DFT results

formula & space group & system & theory & remark & result & expt. \\
\hline
orthorhombic K3In2Bi2 & Immm, no. 71 & - & r2SCAN+rVV10 & - & formation energy relative to the convex hull 32 meV/atom; cohesive energy 2.30 eV atom⁻¹; total DOS at the Fermi energy 0.23 per eV per atom; unenhanced Sommerfeld coefficient γ 3.78 mJ/(mol K²); ρ 4.66 g/cc; formation energy with SOC -0.415 eV atom⁻¹ & - \\
monoclinic LaPd2Al8 & C2/m, no. 12 & - & r2SCAN & - & formation energy relative to the convex hull 0.0 meV/atom; cohesive energy 4.30 eV atom⁻¹; total DOS at the Fermi energy 0.18 per eV per atom; unenhanced Sommerfeld coefficient γ 4.6 mJ/(mol K²); ρ 4.79 g/cc & - \\
rhombohedral Fe2Te3 & R-3, no. 148 & - & PBEsol+DMFT & - & Sommerfeld coefficient 34.130 mJ/(mol K²) & - \\
orthorhombic Co2Ni2AsP & Imma, no. 74 & - & PBEsol+DMFT & - & Sommerfeld coefficient 4.818 mJ/(mol K²) & - \\
tetragonal FeIr3 & P4/mmm, no. 123 & +1.2% (110) biaxial strain & PBEsol+DMFT & - & Sommerfeld coefficient 15.632 mJ/(mol K²) & - \\
tetragonal HfZrSb & I4/mmm, no. 139 & - & r2SCAN & - & formation energy relative to the convex hull 61 meV/atom; cohesive energy 5.45 eV atom⁻¹; total DOS at the Fermi energy 0.57 per eV per atom; unenhanced Sommerfeld coefficient γ 4.05 mJ/(mol K²); ρ 9.73 g/cc; formation energy with SOC -0.589 eV atom⁻¹ & - \\
orthorhombic Mg2PdZn & Cmcm, no. 63 & - & r2SCAN & - & formation energy relative to the convex hull 0.0 meV/atom; cohesive energy 2.72 eV atom⁻¹; total DOS at the Fermi energy 0.34 per eV per atom; unenhanced Sommerfeld coefficient γ 3.20 mJ/(mol K²); ρ 5.37 g/cc & - \\
hexagonal ZnTi3N2 & P63/mmc, no. 194 & - & r2SCAN & - & formation energy relative to the convex hull 43 meV/atom; cohesive energy 5.59 eV atom⁻¹; total DOS at the Fermi energy 0.38 per eV per atom; unenhanced Sommerfeld coefficient γ 5.40 mJ/(mol K²); ρ 5.53 g/cc & - \\
Sr3Pd2Ge4 & C2/m & - & r2SCAN & - & formation energy relative to the convex hull 16 meV/atom; cohesive energy 3.99 eV atom⁻¹; total DOS at the Fermi energy 0.39 per eV per atom; unenhanced Sommerfeld coefficient γ 8.19 mJ/(mol K²); ρ 5.74 g/cc & - \\
AuNiSn & P-62m & - & PBEsol+DMFT & - & Sommerfeld coefficient 6.534 mJ/(mol K²) & - \\
Sr2Rh2Sb & C2/c & - & r2SCAN & - & formation energy relative to the convex hull 43 meV/atom; cohesive energy 4.09 eV atom⁻¹; total DOS at the Fermi energy 0.20 per eV per atom; unenhanced Sommerfeld coefficient γ 2.30 mJ/(mol K²); ρ 6.88 g/cc; formation energy with SOC -0.680 eV atom⁻¹ & - \\
MgZrCo4 & F-43m & - & PBEsol+DMFT & - & Sommerfeld coefficient 33.096 mJ/(mol K²) & - \\
orthorhombic Sc6Fe2Ru & Immm, no. 71 & - & r2SCAN & - & formation energy relative to the convex hull 85 meV/atom; cohesive energy 4.56 eV atom⁻¹; total DOS at the Fermi energy 0.67 per eV per atom; unenhanced Sommerfeld coefficient γ 14.22 mJ/(mol K²); ρ 4.58 g/cc & - \\
Pd2InS3 & P-3m1 & - & r2SCAN & - & formation energy relative to the convex hull 125 meV/atom; cohesive energy 3.70 eV atom⁻¹; total DOS at the Fermi energy 0.39 per eV per atom; unenhanced Sommerfeld coefficient γ 5.52 mJ/(mol K²); ρ 6.16 g/cc & - \\
trigonal TiVSb & P-3m1, no. 164 & double counting: fixed, bands: pbesol, kelvin: 600 & PBEsol+DMFT at 600 K with a fixed double counting & - & DMFT magnetic-ion character of the band-edge states (lesser of the two edge values, 0 if there is no gap or a broad band defines it) 0.00 %; electronic heat capacity coefficient by DMFT 35.1 mJ/(mol K²) & - \\
triclinic Pt4PdNi7 & P-1, no. 2 & - & PBEsol+DMFT & - & Sommerfeld coefficient 118.21 mJ/(mol K²) & - \\
orthorhombic GeSi5 & Imm2, no. 44 & - & PBEsol & - & lowest zone-centre optic mode frequency (negative when imaginary) 113.1 cm-1; average linear CTE at 300 K 2.861 ×10⁻⁶ K⁻¹; thermodynamic Grüneisen parameter γ_th at 300 K 0.462; heat capacity C_p at 300 K 123.12 J/(mol K); standard entropy at 298.15 K 129.78 J/(mol K) & - \\
orthorhombic GeB4O7 & Pmn21, no. 31 & - & r2SCAN & - & heat capacity C_v at 50 K 11 J/(mol K); heat capacity C_v at 100 K 40 J/(mol K); heat capacity C_v at 200 K 100 J/(mol K); heat capacity C_v at 298 K 152 J/(mol K); heat capacity C_v at 600 K 240 J/(mol K); heat capacity C_v at 1000 K 275 J/(mol K) & - \\
Y4Cu5Zn3 & Pm & - & r2SCAN & - & formation energy relative to the convex hull 4 meV/atom; cohesive energy 3.68 eV atom⁻¹; total DOS at the Fermi energy 0.64 per eV per atom; unenhanced Sommerfeld coefficient γ 18.0 mJ/(mol K²); ρ 6.58 g/cc & - \\
orthorhombic NaPdHg & Imma, no. 74 & - & r2SCAN & - & formation energy relative to the convex hull 0.0 meV/atom; cohesive energy 2.20 eV atom⁻¹; total DOS at the Fermi energy 0.26 per eV per atom; unenhanced Sommerfeld coefficient γ 1.86 mJ/(mol K²); ρ 8.85 g/cc; formation energy with SOC -0.341 eV atom⁻¹ & - \\
amorphous Al61Hf18Si14Zr7 oxide & - & - & r2SCAN+rVV10 & a learned potential made the glass & vibrational entropy S_vib at 300 K 1.78 k_B per atom; zero-point vibrational energy 86.8 meV/atom & - \\
tetragonal Zn2GaAl & P4/mmm, no. 123 & - & r2SCAN & - & formation energy relative to the convex hull 72 meV/atom; cohesive energy 2.27 eV atom⁻¹; total DOS at the Fermi energy 0.29 per eV per atom; unenhanced Sommerfeld coefficient γ 2.76 mJ/(mol K²); ρ 6.10 g/cc & - \\
triclinic V2Se3 & P-1, no. 2 & - & r2SCAN & - & formation energy relative to the convex hull 22 meV/atom; cohesive energy 4.37 eV atom⁻¹; total DOS at the Fermi energy 0.25 per eV per atom; unenhanced Sommerfeld coefficient γ 2.95 mJ/(mol K²); ρ 5.52 g/cc & - \\
Au2PdAl & Cmcm & - & r2SCAN & - & formation energy relative to the convex hull 67 meV/atom; cohesive energy 4.03 eV atom⁻¹; total DOS at the Fermi energy 0.30 per eV per atom; unenhanced Sommerfeld coefficient γ 2.84 mJ/(mol K²); ρ 13.52 g/cc; formation energy with SOC -0.407 eV atom⁻¹ & - \\
Ti2CrIr2AuAl2 & P-4m2 & - & r2SCAN & - & formation energy relative to the convex hull 74 meV/atom; cohesive energy 5.41 eV atom⁻¹; total DOS at the Fermi energy 0.47 per eV per atom; unenhanced Sommerfeld coefficient γ 8.80 mJ/(mol K²); ρ 11.19 g/cc; formation energy with SOC -0.697 eV atom⁻¹ & - \\
AlN & R3m & - & r2SCAN & - & standard entropy at 298.15 K 18.962 J/(mol K) & AlN (hexagonal, P63mc): standard entropy 20.14 J/(mol K) (298 K) \\
orthorhombic Hf2ZrNiRh2Al3 & Amm2, no. 38 & - & r2SCAN & - & formation energy relative to the convex hull 1 meV/atom; cohesive energy 5.81 eV atom⁻¹; total DOS at the Fermi energy 0.49 per eV per atom; unenhanced Sommerfeld coefficient γ 10.53 mJ/(mol K²); ρ 8.89 g/cc; formation energy with SOC -0.840 eV atom⁻¹ & - \\
a-SiYAlOxNy (Si:Y:Al = 63:25:12, O:N = 77:23) & - & - & r2SCAN+rVV10 & a learned potential made the glass & vibrational entropy S_vib at 300 K 1.76 k_B per atom; zero-point vibrational energy 94.3 meV/atom & - \\
cubic Hg3BeTe4 & P-43m, no. 215 & - & r2SCAN+rVV10 & - & heat capacity C_v at 50 K 104.8 J/(mol K); heat capacity C_v at 100 K 152.0 J/(mol K); heat capacity C_v at 200 K 180.8 J/(mol K); heat capacity C_v at 298 K 189.6 J/(mol K); heat capacity C_v at 600 K 196.8 J/(mol K); heat capacity C_v at 1000 K 198.4 J/(mol K) & - \\
rhombohedral Ta3V3Si2 & R32, no. 155 & - & PBEsol+DMFT & - & Sommerfeld coefficient 38.672 mJ/(mol K²) & - \\
NbBSe & R-3m & sheet, 1 layer & PBEsol+DMFT & - & Sommerfeld coefficient 1.659 mJ/(mol K²) & - \\
CaCu2Ga3 & P6/mmm & - & PET-OMAD-S (machine-learned potential) & - & standard entropy at 298.15 K 228.90 J/(mol K) & - \\